First-principles data

## Ni2 Si1 Sr1 in Pmmn
r²SCAN results
r.m.s. amplitude of vibration of strontium parallel to the a axis at 298 K: 0.108 Å
r.m.s. amplitude of vibration of strontium parallel to the b axis at 298 K: 0.113 Å
rms displacement of Sr along c at 298 K: 0.098 Å
r.m.s. amplitude of vibration of nickel parallel to the a axis at 298 K: 0.076 Å
r.m.s. amplitude of vibration of nickel parallel to the b axis at 298 K: 0.078 Å
rms displacement of Ni along c at 298 K: 0.102 Å